Au3PSe (space group R3m)
functional: rev-vdW-DF2
density: 10.84 g/cm³
signed distance to the hull of all other phases (positive above): 2 meV per atom
electronic DOS g(E_F): 0.13 per eV per atom

EuZnPBr (space group R-3m)
functional: r2SCAN+rVV10
density: 5.53 g/cm³
signed distance to the hull of all other phases (positive above): 48 meV per atom
crystal binding energy relative to isolated atoms: 3.65 eV per atom
electronic DOS g(E_F): 0.11 per eV per atom